{"compound": "delta′-LiAl3", "space_group": "Pm-3m", "system": "(111) surface", "method": "r²SCAN", "surface energy [J/m²]": 0.8}
{"compound": "Hf3P", "space_group": "I-4", "system": "(231) surface", "method": "r²SCAN", "surface energy [J/m²]": 2.1}